{"formula": "Hf3SSe2Te3", "sg": "R3", "case": "sheet, 2 layers", "xc": "HSE06+D3(BJ)", "theoretical min. direct gap [eV]": 1.281}
{"formula": "As2 In4 P1 Sb1", "sg": "P-4m2", "xc": "LDA", "lowest q = 0 optical phonon frequency ν_opt (minus sign if imaginary) [cm^-1]": 37.87}
{"formula": "Ba3 Ga2 Si3", "sg": "Cmcm", "xc": "r²SCAN", "volume-specific absorption cross-section σ_abs/V of a small sphere in H₂O (400–700 nm) [μm²/μm³]": 11, "volume-specific absorption cross-section σ_abs/V of a small sphere in H₂O (700–1350 nm) [μm²/μm³]": 4.3}
{"formula": "Cu4 Ni1 Zn1", "sg": "C2/m", "xc": "r²SCAN", "theoretical energy gap [eV]": 0.0}